| formula | space group | case | functional | cleavage energy per unit area [meV/Å^2] | tensile surface stress τ averaged over in-plane directions [N/m] |
|---|---|---|---|---|---|
| YCI | C2/m, monoclinic | (001) slab, I termination above Y | r2SCAN+rVV10 | 15.3 | 0.0 |
| strontium phosphinate | C2/c, monoclinic | (100) slab, 2 H termination above P | r2SCAN+rVV10 | 12.2 | 0.0 |